Im-3m Li(110) on I4/mcm Fe2B(101), fit 2 / r2SCAN+rVV10 / interfacial work of separation: 2.22 J/m2 / closest atomic contact across the interface: 2.30 Å / Φ(film) − Φ(substrate): -0.913 eV